Formula; Symmetry; Theory; Average distance from Zr to its 6 nearest neighbors [Å]; Average distance from Hf to its 6 nearest neighbors [Å]
VTiZrHfTe8; No. 8; r2SCAN+D3(BJ); 2.880; 2.860